Calculations on AuCu6Zn [P4/mmm] with r²SCAN yield a density of states within about 0.2 eV of the Fermi level of 0.251 states/eV per atom.

Calculations on CsReH2Cl8 [P-1] with r2SCAN+rVV10 shifted to the HSE06 gap yield a refractive index at long wavelengths of 2.14, an electronic permittivity of 4.57, a refractive index at 589 nm of 1.98, a birefringence at long wavelengths of 0.574, a birefringence at 589 nm of 0.536 and an onset of direct absorption at 1 per μm of 1.28 eV.

With r²SCAN, we obtain for MoRh5 [Cmmm] a mean Bader charge (Mo) of 1.09 e and a mean Bader charge (Rh) of -0.22 e.

Calculations on K$_2$In$_2$GeO$_6$ [C2/m, No. 12] with r2SCAN shifted to the HSE06 gap yield an onset of direct absorption at 1 per μm of 4.60 eV, a calculated onset above band gap of 0.66 eV, an onset of direct absorption at 10 per μm of 5.12 eV, a direct absorption at 589 nm of 0.00 per μm and an efficiency of an ideal solar cell 0.5 μm thick by direct absorption of 0.0 %.